Simulation summary

Calculations on AlTiNS₂ (Pm, monoclinic) with r2SCAN+rVV10 yield a mass per unit volume of 3.38 g/cm3, a decomposition energy ΔEd (compound minus competing phases) of 75 meV per atom, a cohesive energy per atom of 5.43 eV per atom and a DOS at the Fermi level of 0.10 per eV per atom.